| Compound | Space group | Theory | Result |
|---|---|---|---|
| W<sub>5</sub>Mo<sub>6</sub>Cr | Immm, No. 71 | DFT-r2SCAN | electric field gradient V<sub>zz</sub> at Cr -0.14 ×10²¹ V/m²; η of the EFG at Cr 0.12; modulus of the chromium nuclear quadrupole coupling e²Qq/h 0.495 MHz; frequency of the uppermost Cr NQR line 0.248 MHz |
| CoHfO<sub>3</sub> | Pnma, No. 62 | r²SCAN+U | B<sub>0</sub> 186 GPa |